Calculated properties

Sc4AlN3 in P63/mmc by r²SCAN, harmonic, at constant volume → CV(298 K) from r2SCAN harmonic phonons 157.6 J/(mol K)
SrInAlTe4 in P4/nbm by r²SCAN, harmonic, at constant volume → CV(298 K) from r2SCAN harmonic phonons 168.0 J/(mol K)